Calculated properties

At the r2SCAN with HSE06 band edges level, Eu(La) in LaBiCu2O2Se2 (space group P4mm) shows a number of unpaired electrons in the 0 charge state of 6 and a number of unpaired electrons in the -1 charge state of 7.
At the r2SCAN with HSE06 band edges level, a vanadium-for-zirconium substitution in strontium zirconium oxide Sr6ZrO8 (space group Fm-3m) shows a number of unpaired electrons in the +1 charge state of 0.00, a number of unpaired electrons in the 0 charge state of 1, a number of unpaired electrons in the -1 charge state of 2 and a number of unpaired electrons in the -2 charge state of 3.
At the r2SCAN with HSE06 band edges level, Co on W's site in triclinic WO3 (space group P-1) (site 2i at 0.25 0.53 0.72) shows a number of unpaired electrons in the +2 charge state of 3, a number of unpaired electrons in the +1 charge state of 0.00, a number of unpaired electrons in the 0 charge state of 1 and a number of unpaired electrons in the -3 charge state of 0.00.
At the r2SCAN with HSE06 band edges level, V(Cs) in caesium lithium sulphate (CsLiSO4) (space group Pnma) (remark: further charges may be stable; The perfect crystal gains by a distortion that a defect or a carrier set off in another calculation, so it is probably unstable at 0 K, and these numbers are for the undistorted form) shows a number of unpaired electrons in the 0 charge state of 1 and a number of unpaired electrons in the -1 charge state of 0.00.
According to r2SCAN with HSE06 band edges, Sb(Si) in quartz (silicon dioxide) (space group P3221) has a number of unpaired electrons in the +1 charge state of 0.00, a number of unpaired electrons in the 0 charge state of 1 and a number of unpaired electrons in the -1 charge state of 0.00.
According to r2SCAN+rVV10 with HSE06 band edges, N on Se's site in Sr4Se3S (space group R-3m) (site 6c at 0 0 0.25) has a number of unpaired electrons in the +1 charge state of 2, a number of unpaired electrons in the 0 charge state of 1 and a number of unpaired electrons in the -1 charge state of 0.00.
At the r2SCAN with HSE06 band edges level, B vacancy in chalcopyrite CuBSe2 (space group I-42d) shows a number of unpaired electrons in the -1 charge state of 0.00, a number of unpaired electrons in the -2 charge state of 1 and a number of unpaired electrons in the -3 charge state of 0.00.
According to r2SCAN with HSE06 band edges, C(N) in yttrium scandium nitride YSc2N3 (space group P-3m1) (site multiplicity 1, Wyckoff letter b, coordinates 0, 0, 0.5) has a number of unpaired electrons in the 0 charge state of 1 and a number of unpaired electrons in the -1 charge state of 0.00.